Calculated properties

According to rVV10, NbV3Ni8 in Immm has a near-Fermi-level density of states (DOS, window half-width ≈ 0.4 eV) of 0.784 states/eV per atom.
At the PBEsol level, a vanadium atom occupying a Ti lattice site in MoSi2-type Ti2Pd (25% V doping) shows a near-Fermi-level density of states (DOS, window half-width ≈ 0.4 eV) of 1.026 states/eV per atom.
At the r2SCAN+D3(BJ) level, ordered Mo0.5W0.5Au5 in C2/m shows a near-Fermi-level density of states (DOS, window half-width ≈ 0.4 eV) of 0.491 states/eV per atom, a degree of spin polarisation around E_F of 10.57 % and a largest atomic spin magnetic moment of 2.528 μB.
According to AM05, NbCoB2 in Pnma has a near-Fermi-level density of states (DOS, window half-width ≈ 0.4 eV) of 0.542 states/eV per atom.
At the r2SCAN+D3(BJ) level, ordered PtSe1.8Te0.2 in Cm shows a near-Fermi-level density of states (DOS, window half-width ≈ 0.4 eV) of 0.250 states/eV per atom.
At the LDA level, Zr2TiN in Immm shows a near-Fermi-level density of states (DOS, window half-width ≈ 0.4 eV) of 0.786 states/eV per atom.
At the r2SCAN+SOC level, a Cl atom occupying a C lattice site (site 2 of 2) in Ta5Ga2C3 in R-3m (16.7% Cl doping) shows a near-Fermi-level density of states (DOS, window half-width ≈ 0.4 eV) of 0.339 states/eV per atom.
At the MS-B86bl level, a neutral Ga-on-P antisite defect (next to 3 B) in GaB3N2P2 in Cm (calculated in a cell of 32 atoms) shows a near-Fermi-level density of states (DOS, window half-width ≈ 0.4 eV) of 0.057 states/eV per atom.
According to HSE06, HfZrBiSb in P-3m1 has a near-Fermi-level density of states (DOS, window half-width ≈ 0.4 eV) of 0.304 states/eV per atom.
At the r2SCAN level, the neutral Ti vacancy (site 1 of 3) in Ti5Ru6Al in Immm (calculated in a cell of 24 atoms) shows a near-Fermi-level density of states (DOS, window half-width ≈ 0.4 eV) of 0.563 states/eV per atom.
According to PBEsol, a neutral Nb-on-Ru antisite (next to 1 Nb, 3 Ta and 4 Ti) in Ti3Ta2NbRu6 in P-3m1 (36-atom cell) has a near-Fermi-level density of states (DOS, window half-width ≈ 0.4 eV) of 0.830 states/eV per atom.
At the r2SCAN+rVV10 level, a Ge atom occupying an As lattice site in YFe4As2 in P42/mnm (substitution level 1/8) shows a near-Fermi-level density of states (DOS, window half-width ≈ 0.4 eV) of 0.483 states/eV per atom, a degree of spin polarisation around E_F of -48.75 % and a largest atomic spin magnetic moment of 2.836 μB.
At the PBEsol level, ordered Sn0.75Ge0.25 in P-4m2 shows a near-Fermi-level density of states (DOS, window half-width ≈ 0.4 eV) of 0.108 states/eV per atom, a highest phonon frequency at q = 0 for the cell used in the calculation of 208.7 cm-1 and an enthalpy of mixing ΔH_mix with respect to pure Fd-3m germanium and Fd-3m tin of 35.50 meV per atom.
According to HLE17, K2Sc2Bi2Se in I4/mmm has a near-Fermi-level density of states (DOS, window half-width ≈ 0.4 eV) of 0.303 states/eV per atom.
At the r2SCAN level, Hf2ZrTi3N6 in C2/m (at 6 GPa) shows a near-Fermi-level density of states (DOS, window half-width ≈ 0.4 eV) of 0.374 states/eV per atom.
At the r2SCAN level, Cr2NiAg in P4/mmm shows a near-Fermi-level density of states (DOS, window half-width ≈ 0.4 eV) of 1.097 states/eV per atom, a G_H of 53.61 GPa, a Young's modulus E in the Hill approximation of 138.3 GPa, a highest phonon frequency at q = 0 for the cell used in the calculation of 237.7 cm-1, a largest atomic spin magnetic moment of 3.453 μB and an atomic orbital magnetic moment (most magnetic element) of -0.005 μB.
At the TM level, SrAu2Ag2 in I4/mmm shows a near-Fermi-level density of states (DOS, window half-width ≈ 0.4 eV) of 0.349 states/eV per atom.
According to BLYP, TiNbAl2 in P4/mmm (1/1 superlattice) has a near-Fermi-level density of states (DOS, window half-width ≈ 0.4 eV) of 0.740 states/eV per atom, a G_H of 56.10 GPa, a Young's modulus E in the Hill approximation of 145.1 GPa, a C11 of 222.5 GPa, a C12 of 52.79 GPa and a C13 of 82.65 GPa.
According to optB86b-vdW, Ru2PdPtO8 in Immm has a near-Fermi-level density of states (DOS, window half-width ≈ 0.4 eV) of 0.612 states/eV per atom.
According to PBEsol, CaCu2Sn2 in C2/m has a near-Fermi-level density of states (DOS, window half-width ≈ 0.4 eV) of 0.359 states/eV per atom.
At the LDA level, InSb (indium(III) antimonide) in Cmcm shows a near-Fermi-level density of states (DOS, window half-width ≈ 0.4 eV) of 0.421 states/eV per atom.
At the r2SCAN level, MgZrNi2 in P42/mmc shows a near-Fermi-level density of states (DOS, window half-width ≈ 0.4 eV) of 0.695 states/eV per atom.
According to r2SCAN, La5Pb2O12 in C2/m has a near-Fermi-level density of states (DOS, window half-width ≈ 0.4 eV) of 0.961 states/eV per atom.
According to r2SCAN+rVV10, a Ni atom occupying a Pd lattice site in CaPdPtGe2 in I-4m2 (substitution level 1/5) has a near-Fermi-level density of states (DOS, window half-width ≈ 0.4 eV) of 0.482 states/eV per atom.